hcp cadmium
functional: PBEsol
remark: doubtful: it relaxed to a cell whose proportions differ from the given one's by over 8%
conventional cell volume: 41.48 Å³
number of atoms in the cell: 2

tetragonal ZrV$_{2}$WN$_{2}$ (I$\bar{4}$m2)
functional: r2SCAN
conventional cell volume (Z = 8): 567.6 Å³

trigonal ordered ZnS$_{0.5}$Te$_{0.5}$ (P3m1)
functional: PBEsol
conventional cell volume (4 atoms): 93.54 Å³

tetragonal La$_{10}$Ag$_{8}$LiZn (I4/mmm)
functional: SevenNet-0 (machine-learned potential)
conventional cell volume (40 atoms): 1125 Å³
volume per atom: 28.12 Å³

hexagonal Ba$_{2}$Hf$_{2}$As$_{3}$Br$_{3}$ (P$\bar{6}$m2)
functional: PBE
conventional cell volume: 296.4 Å³
number of formula units Z: 1
volume per atom: 29.64 Å³

monoclinic ordered Mg$_{0.5}$Cd$_{0.5}$Se$_{0.5}$Te$_{0.5}$ (Cc)
functional: SevenNet-0+D3(BJ) (machine-learned potential)
conventional cell volume: 482.1 Å³
number of atoms in the cell: 16

monoclinic TaTi$_{2}$W$_{3}$Al$_{2}$ (C2)
functional: r2SCAN
conventional cell volume (16 atoms): 255.7 Å³

MgLaNi2Bi2 (P-3m1)
functional: PET-OMat-S (machine-learned potential)
conventional cell volume (Z = 1): 130.9 Å³

Cs2NiCl5 (I4mm)
functional: PET-OMat-S (machine-learned potential)
conventional cell volume: 556.1 Å³
number of atoms in the cell: 16
volume per atom: 34.76 Å³

trigonal Li$_{2}$AlGa$_{2}$As (P3m1)
functional: PET-OMAD-S (machine-learned potential)
conventional cell volume (Z = 1): 105.6 Å³

cubic Rb$_{9}$I$_{7}$ (Fm$\bar{3}$m)
functional: r2SCAN+rVV10
conventional cell volume (64 atoms): 3376 Å³

orthorhombic ReH$_{3}$CO$_{3}$ (Pmn2$_{1}$)
functional: r2SCAN+rVV10
conventional cell volume: 192.2 Å³
number of formula units Z: 2
volume per atom: 12.01 Å³

trigonal NaAlP (P$\bar{3}$m1)
functional: r2SCAN
conventional cell volume (6 atoms): 148.2 Å³
volume per atom: 24.70 Å³

cubic CO (carbon monoxide) (P2$_{1}$3)
functional: r2SCAN+rVV10
conventional cell volume: 160.6 Å³
number of formula units Z: 4
volume per atom: 20.08 Å³

NaNiV2O6 (Immm)
functional: r2SCAN
conventional cell volume (Z = 4): 384.8 Å³

orthorhombic Mg$_{2}$ZnO$_{3}$ (Immm)
functional: MACE-MPA-0 (machine-learned potential)
conventional cell volume (12 atoms): 117.7 Å³
volume per atom: 9.808 Å³

Sr2CoPd3Zn4 (P-4m2)
functional: PBEsol
conventional cell volume: 187.4 Å³
number of atoms in the cell: 10

rhombohedral ordered CdS$_{0.8}$Se$_{0.2}$ (R3m)
functional: B3LYP
conventional cell volume (hexagonal axes, 30 atoms): 819.5 Å³

tetragonal Cd$_{2}$SSe (I4$_{1}$/amd)
functional: LAK
conventional cell volume: 366.3 Å³
number of formula units Z: 4
volume per atom: 22.90 Å³

tetragonal NbRuSi$_{2}$ (I$\bar{4}$m2)
functional: PET-OMat-S (machine-learned potential)
conventional cell volume (8 atoms): 115.8 Å³

orthorhombic TaCo$_{2}$B$_{4}$ (Immm)
functional: PBEsol
conventional cell volume: 115.9 Å³
number of atoms in the cell: 14

SSeTe2Zn4 (P-42m, #111)
functional: LDA
conventional cell volume: 186.7 Å³
number of formula units Z: 1

Hf2Sn3S10 (P-3m1)
functional: rev-vdW-DF2
conventional cell volume (15 atoms): 339.9 Å³

monoclinic Rb$_{2}$TeS$_{2}$F$_{4}$ (C2/m)
functional: PBEsol
conventional cell volume: 410.6 Å³
number of atoms in the cell: 18
volume per atom: 22.81 Å³

tetragonal MgGa$_{2}$Se$_{4}$ (magnesium gallium selenide) (P$\bar{4}$2m)
functional: PBEsol+D3
conventional cell volume (7 atoms): 171.1 Å³

monoclinic ordered Zn$_{0.5}$Cd$_{0.5}$Sb$_{2}$ (Pc)
functional: GAM
conventional cell volume (12 atoms): 441.9 Å³

B1 lithium fluoride
functional: PET-OMat-S (machine-learned potential)
conventional cell volume: 66.95 Å³
number of atoms in the cell: 8

tetragonal Hf$_{2}$FeAl (P4/mmm)
functional: PET-OMat-S (machine-learned potential)
conventional cell volume (Z = 1): 69.34 Å³

La2CrO6 (Ccce)
functional: r2SCAN
conventional cell volume: 524.9 Å³
number of atoms in the cell: 36

orthorhombic Ca$_{2}$Cu$_{3}$ (Cmce)
functional: r2SCAN
conventional cell volume: 394.6 Å³
number of formula units Z: 4

monoclinic In$_{3}$Ga$_{3}$As$_{5}$Sb (Pm)
functional: PET-OMat-S (machine-learned potential)
conventional cell volume (Z = 1): 332.7 Å³
volume per atom: 27.72 Å³

cubic Li$_{4}$MnBr$_{6}$F (F$\bar{4}$3m)
functional: r2SCAN+U+rVV10
conventional cell volume (48 atoms): 1206 Å³
volume per atom: 25.13 Å³